Formula & Space group & Functional & Formation energy [eV/atom] \\
\hline
PaNBr & R-3m & r2SCAN+rVV10 & -1.98 \\
SnPt2S2Se4 & C2/m & HSE06+D3(BJ) & -0.52 \\
Cs3Bi2I6Cl3 & P-3m1 & LAK & -1.30 \\
BaCaAlF7 & P2/c & DFT (r2SCAN) & -4.13 \\
W2As3 & C2/m & DFT (r2SCAN) & -0.10 \\
La2MgZn4In3 & P-4m2 & DFT (r2SCAN) & -0.45 \\
La2ScPd3Ge4 & P-4m2 & DFT (r2SCAN) & -0.91 \\
Ca2Si3O8 & C2/m & DFT (r2SCAN) & -3.09 \\